Computed values

r²SCAN run on largely disordered NiZr/HfO2 interface (remark: a learned potential made the glass; this method failed its lab check) finished: EWF = 3.731 eV
r²SCAN run on NbTi on amorphous SiO2 (remark: a learned potential made the glass) finished: EWF = 3.928 eV, Φm of the separated electrode = 3.618 eV, unrelaxed interfacial separation energy per unit area = 2.971 J m⁻²
r²SCAN run on Zn3Al/ZrO2 interface (remark: a learned potential made the glass; this method failed a lab check: effective work function on HfO₂) finished: EWF = 3.734 eV
r²SCAN run on Re3Y/HfO2 interface (remark: a learned potential made the glass; this method failed a lab check: effective work function on HfO₂) finished: EWF = 3.502 eV
r²SCAN run on crystalline VN/HfO2 interface, with 2 interfacial O atoms per nm² (remark: a learned potential made the glass; this method failed its lab check) finished: EWF = 4.751 eV
r²SCAN run on Tc3Ta on amorphous SiO2 (remark: a learned potential made the glass) finished: EWF = 4.125 eV, Φm of the separated electrode = 4.193 eV
r²SCAN run on Cd on amorphous SiO2 (remark: a learned potential made the glass) finished: EWF = 3.808 eV, Φm of the separated electrode = 3.887 eV, unrelaxed interfacial separation energy per unit area = 0.148 J m⁻²